## W3MoSe4S4 in P-6m2
r2SCAN+rVV10 and r2SCAN results
frequency of the most intense IR-active phonon: 293 1/cm
highest infrared intensity among the vibrational modes: 94.7 km/mol
combined IR intensity of all vibrational modes: 152 km/mol
maximum polar-mode LO frequency ω_LO: 429 1/cm

## MgWO4 in Pbcn
r2SCAN results
frequency of the most intense IR-active phonon: 751 1/cm
highest infrared intensity among the vibrational modes: 902 km/mol
combined IR intensity of all vibrational modes: 5928 km/mol
maximum polar-mode LO frequency ω_LO: 894 1/cm

## TiSn6F16 in C2/c
r2SCAN+rVV10 and r2SCAN results
frequency of the most intense IR-active phonon: 385 1/cm
highest infrared intensity among the vibrational modes: 1412 km/mol
combined IR intensity of all vibrational modes: 10738 km/mol
maximum polar-mode LO frequency ω_LO: 615 1/cm

## BOS in P1
r2SCAN+rVV10 and r2SCAN results
frequency of the most intense IR-active phonon: 1258 1/cm
highest infrared intensity among the vibrational modes: 1314 km/mol
combined IR intensity of all vibrational modes: 2135 km/mol
maximum polar-mode LO frequency ω_LO: 1358 1/cm

## ZnIn2Se4 in I-4
r2SCAN+rVV10 and r2SCAN results
frequency of the most intense IR-active phonon: 201 1/cm
highest infrared intensity among the vibrational modes: 486 km/mol
combined IR intensity of all vibrational modes: 1207 km/mol
maximum polar-mode LO frequency ω_LO: 239 1/cm

## Ag2Al2TeS3 in C2
r2SCAN results
frequency of the most intense IR-active phonon: 431 1/cm
highest infrared intensity among the vibrational modes: 779 km/mol
combined IR intensity of all vibrational modes: 2857 km/mol
maximum polar-mode LO frequency ω_LO: 475 1/cm

## SrSb2O4 in C2/m
r2SCAN+rVV10 and r2SCAN results
frequency of the most intense IR-active phonon: 200 1/cm
highest infrared intensity among the vibrational modes: 2842 km/mol
combined IR intensity of all vibrational modes: 5247 km/mol
maximum polar-mode LO frequency ω_LO: 752 1/cm

## CaHfN2 in R-3m
r2SCAN results
frequency of the most intense IR-active phonon: 251 1/cm
highest infrared intensity among the vibrational modes: 4426 km/mol
combined IR intensity of all vibrational modes: 7686 km/mol
maximum polar-mode LO frequency ω_LO: 612 1/cm

## K2NaCuF6 in Fm-3m
r2SCAN and HSE06 results
frequency of the most intense IR-active phonon: 509 1/cm
highest infrared intensity among the vibrational modes: 891 km/mol
combined IR intensity of all vibrational modes: 1597 km/mol
maximum polar-mode LO frequency ω_LO: 561 1/cm

## brushite (CaHPO4·2H2O)
r2SCAN+rVV10 and r2SCAN results
frequency of the most intense IR-active phonon: 3004 1/cm
highest infrared intensity among the vibrational modes: 1419 km/mol
combined IR intensity of all vibrational modes: 12213 km/mol
maximum polar-mode LO frequency ω_LO: 3637 1/cm

## CaC2O4 in Pmna
r2SCAN results
frequency of the most intense IR-active phonon: 1631 1/cm
highest infrared intensity among the vibrational modes: 1293 km/mol
combined IR intensity of all vibrational modes: 4114 km/mol
maximum polar-mode LO frequency ω_LO: 1735 1/cm

## Pt2SnSe6 in C2/m
r2SCAN+rVV10 and r2SCAN results
frequency of the most intense IR-active phonon: 160 1/cm
highest infrared intensity among the vibrational modes: 212 km/mol
combined IR intensity of all vibrational modes: 970 km/mol
maximum polar-mode LO frequency ω_LO: 238 1/cm

## In4S3 in Pnnm
r2SCAN+rVV10 and r2SCAN results
frequency of the most intense IR-active phonon: 156 1/cm
highest infrared intensity among the vibrational modes: 651 km/mol
combined IR intensity of all vibrational modes: 3503 km/mol
maximum polar-mode LO frequency ω_LO: 299 1/cm

## La2CrO2Se2 in P-1
r2SCAN and HSE06 results
frequency of the most intense IR-active phonon: 339 1/cm
highest infrared intensity among the vibrational modes: 1322 km/mol
combined IR intensity of all vibrational modes: 4596 km/mol
maximum polar-mode LO frequency ω_LO: 542 1/cm

## Cu2CdGeSeS3 in Cm
r2SCAN results
frequency of the most intense IR-active phonon: 347 1/cm
highest infrared intensity among the vibrational modes: 302 km/mol
combined IR intensity of all vibrational modes: 1627 km/mol
maximum polar-mode LO frequency ω_LO: 377 1/cm

## SrHgO2 in R-3m
r2SCAN results
frequency of the most intense IR-active phonon: 612 1/cm
highest infrared intensity among the vibrational modes: 961 km/mol
combined IR intensity of all vibrational modes: 1671 km/mol
maximum polar-mode LO frequency ω_LO: 721 1/cm

## Cs2GeSe4 in C2/m
r2SCAN+rVV10 and r2SCAN results
frequency of the most intense IR-active phonon: 330 1/cm
highest infrared intensity among the vibrational modes: 177 km/mol
combined IR intensity of all vibrational modes: 555 km/mol
maximum polar-mode LO frequency ω_LO: 343 1/cm

## Ba2PO3N in Pnma
r2SCAN results
frequency of the most intense IR-active phonon: 891 1/cm
highest infrared intensity among the vibrational modes: 955 km/mol
combined IR intensity of all vibrational modes: 5230 km/mol
maximum polar-mode LO frequency ω_LO: 1110 1/cm

## Ba2TmInSe5 in Cmc2_1
r2SCAN+rVV10 and r2SCAN results
frequency of the most intense IR-active phonon: 143 1/cm
highest infrared intensity among the vibrational modes: 249 km/mol
combined IR intensity of all vibrational modes: 1771 km/mol
maximum polar-mode LO frequency ω_LO: 252 1/cm

## La3AgO6 in P2/m
r2SCAN results
frequency of the most intense IR-active phonon: 258 1/cm
highest infrared intensity among the vibrational modes: 1532 km/mol
combined IR intensity of all vibrational modes: 8222 km/mol
maximum polar-mode LO frequency ω_LO: 636 1/cm

## minyulite (KAl2(PO4)2F·4H2O)
r2SCAN+rVV10 and r2SCAN results
frequency of the most intense IR-active phonon: 3330 1/cm
highest infrared intensity among the vibrational modes: 3529 km/mol
combined IR intensity of all vibrational modes: 24405 km/mol
maximum polar-mode LO frequency ω_LO: 3444 1/cm

## PaBr4 in I4_1/amd
r2SCAN+rVV10 and HSE06 results
frequency of the most intense IR-active phonon: 155 1/cm
highest infrared intensity among the vibrational modes: 504 km/mol
combined IR intensity of all vibrational modes: 828 km/mol
maximum polar-mode LO frequency ω_LO: 213 1/cm

## MgCoF5 in C2/c
r2SCAN+U and HSE06 results
frequency of the most intense IR-active phonon: 591 1/cm
highest infrared intensity among the vibrational modes: 617 km/mol
combined IR intensity of all vibrational modes: 2399 km/mol
maximum polar-mode LO frequency ω_LO: 736 1/cm

## Li2C2O4 in P21/c
r2SCAN results
frequency of the most intense IR-active phonon: 1654 1/cm
highest infrared intensity among the vibrational modes: 1868 km/mol
combined IR intensity of all vibrational modes: 4156 km/mol
maximum polar-mode LO frequency ω_LO: 1785 1/cm